DFT results

Tl2PdHgCl6 (C2/m) by HSE12s → calculated largest energy gap near the Fermi level 2.998 eV, calculated occupied-unoccupied gap 2.998 eV
Fe$_{13}$Ge$_{2}$ (P-1) by r2SCAN → electric field gradient (EFG) V$_{zz}$ at germanium nuclei 1.83 ×10²¹ V/m², EFG asymmetry (Ge) 0.19, magnitude of e²qQ/h at the Ge site 8.69 MHz, Ge NQR frequency ν$_{NQR}$ (highest line) 1.44 MHz
GaPt$_{6}$Ti (P4/mmm), neutral $\mathrm{N_{i}}$ center, cell size N$_{atoms}$ = 32 by HSEsol → mean density of states in a window of roughly ±0.4 eV centred on E$_{F}$ 0.365 states/eV per atom
AgYGe (P-62m) by r2SCAN → Im ε$_{inter}$ at ħω = 0.5 eV 12, Im ε$_{inter}$ at ħω = 0.75 eV 12, Im ε$_{inter}$ at ħω = 1 eV 19, Im ε$_{inter}$ at ħω = 1.25 eV 23, Im ε$_{inter}$ at ħω = 1.5 eV 22, Im ε$_{inter}$ at ħω = 2 eV 18
Al$_{3}$AuIr$_{2}$Hf$_{3}$ (P-62m) by r2SCAN → Al 3p orbital occupancy per atom 2.4, normalized first moment of the occupied Al 3p projected density of states about E$_{F}$ -3.64 eV
amorphous Si$_{0.61}$Ta$_{0.32}$Al$_{0.07}$O$_{1.25}$N$_{0.59}$ by r2SCAN (remark: a learned potential made the glass) → formation energy per atom -2.230 eV per atom
amorphous Si$_{0.95}$Al$_{0.05}$O$_{0.21}$N$_{1.18}$ by r2SCAN+rVV10 (remark: a learned potential made the glass; this method failed its lab check; its conductivities tend to be low) → AF thermal conductivity at 600 K 1.73 W m-1 K-1
PdNi$_{6}$V$_{2}$ (C2/m) by r2SCAN → magnetic moment per atom 0.00 μB per atom
SnBiLaS$_{5}$ (Pnnm) by r2SCAN+rVV10 → magnetic moment per atom 0.00 μB per atom
Cs3TaS2Se2 (Fmm2), (001)-plane biaxial strain: +2%, cell clamped out of plane by r2SCAN → min. optical phonon freq. at Γ (imag. as negative) 32.25 cm^-1
Pd$_{2}$RuSc$_{3}$ (P4/mmm) by r2SCAN → modulus of elasticity in shear 43.1 GPa, modulus of elasticity in tension 116 GPa, Poisson's coefficient ν 0.35, crystallographic density D$_{x}$ 7.19 g/cm^3, bulk modulus under hydrostatic loading 128 GPa, universal elastic anisotropy index 0.89
Al$_{3}$MnZr$_{2}$ (R-3m) by r2SCAN → volume per atom 17.5 Å³/atom